Task: estimate the DFT-r2SCAN result for Mg$_2$Si (No. 129).
Answer: electric field gradient V$_{zz}$ at Si -1.16 ×10²¹ V/m² and EFG asymmetry parameter η at the Si site 0.00

Task: estimate the r2SCAN+rVV10 result for C16H13Cl (P-1).
Answer: electric field gradient V$_{zz}$ at Cl 34.5 ×10²¹ V/m², EFG asymmetry parameter η at the Cl site 0.13, magnitude of C$_Q$(Cl) 68.2 MHz and highest NQR transition frequency for Cl 34.2 MHz

Task: estimate the r2SCAN+rVV10 result for Mg$_3$Se$_2$S (No. 9).
Answer: electric field gradient V$_{zz}$ at S 0.40 ×10²¹ V/m², EFG asymmetry parameter η at the S site 0.29, magnitude of C$_Q$(S) 0.673 MHz and highest NQR transition frequency for S 0.341 MHz

Q: What does DFT-r2SCAN give for W2Al (P-3m1)?
A: The electric field gradient V$_{zz}$ at W is -3.27 ×10²¹ V/m², the EFG asymmetry parameter η at the W site is 0.00, the electric field gradient V$_{zz}$ at Al is 1.44 ×10²¹ V/m², the EFG asymmetry parameter η at the Al site is 0.00, the magnitude of C$_Q$(Al) is 5.12 MHz and the highest NQR transition frequency for Al is 1.54 MHz.